DFT results

Crystal  Symmetry  Theory  Remark  Net moment [μB/formula unit]
monoclinic BaUTe4  C2/m  PBEsol+SOC  doubtful  1.67
rhombohedral Ca2CrReO6  R-3  r2SCAN+rVV10  -  1.0
K3Cd4F12  Im-3  r2SCAN  -  0.00
1T-vanadium(II) chloride  -  PBE  -  0.00
trigonal Li3Ir2Al4  P-3m1  r2SCAN  -  0.00
orthorhombic DyTi2Co2  Fmmm  r2SCAN  doubtful: the cell isn't fully relaxed; another spin order may be lower  5.15
Sc2TcO5  P-1  r2SCAN  -  0.00
rhombohedral LiBi2InTe4  R-3m  r2SCAN+rVV10  -  0.00